Task: estimate the PBEsol result for C3 Ge1 Sn4 (Amm2, no. 38).
Answer: volume of the conventional unit cell 299.5 Å³ and number of formula units Z 2

Q: What does PBE give for Co1 Ni1 Si4 (P4/mmm, no. 123)?
A: The volume of the conventional unit cell is 78.45 Å³, the number of atoms in the cell is 6 and the volume per atom is 13.08 Å³.

Q: What does PBEsol give for As2 Nb1 P2 V1 (Cm, no. 8)?
A: The volume of the conventional unit cell is 187.4 Å³ and the number of formula units Z is 2.

Q: What does PET-OMat-S (machine-learned potential) give for L10 TiGa (P4/mmm, no. 123)?
A: The volume of the conventional unit cell (Z = 1) is 31.51 Å³.

Q: What does TM give for CuAuBiSn2 (P3m1) (remark: doubtful: the cell isn't fully relaxed)?
A: The volume of the conventional unit cell (5 atoms) is 114.3 Å³.

Q: What does LDA give for Cd1 Cu2 Ge1 Se2 Te2 (C2, no. 5)?
A: The volume of the conventional unit cell is 402.0 Å³ and the number of atoms in the cell is 16.

Q: What does SevenNet-l3i5 (machine-learned potential) give for Hf1 Pb1 S3 (Pnma, no. 62)?
A: The volume of the conventional unit cell (Z = 4) is 495.6 Å³ and the volume per atom is 24.78 Å³.

Task: estimate the PBEsol result for Co4 Fe7 Ni4 Pd4 Pt1 (I4mm, no. 107).
Answer: volume of the conventional unit cell 478.4 Å³, number of formula units Z 2 and volume per atom 11.96 Å³

Task: estimate the MACE-MPA-0 (machine-learned potential) result for cinnabar HgTe (P3₁21, no. 152).
Answer: volume of the conventional unit cell 200.3 Å³ and number of atoms in the cell 6

Q: What does revPBE+D3 give for B2 ZrCo (Pm-3m)?
A: The volume of the conventional unit cell (Z = 1) is 31.04 Å³.

Q: What does HSE06 give for Mo1 O5 Zn2 (C2, no. 5)?
A: The volume of the conventional unit cell (Z = 2) is 196.6 Å³.

Q: What does r2SCAN+rVV10 give for Al2 C1 S1 (P-3m1, no. 164)?
A: The volume of the conventional unit cell (8 atoms) is 123.5 Å³.